We ran GGA-PBEsol on tetragonal Co1 Cu1 Ti2 (P4mm) and found that its volume of the unit cell (Z = 1) is 53.22 Å³.
We ran r2SCAN+rVV10 on monoclinic Be2 Cl6 Cu1 (C2/c) and found that its cell volume is 783.4 Å³ and its number of atoms in the cell is 36.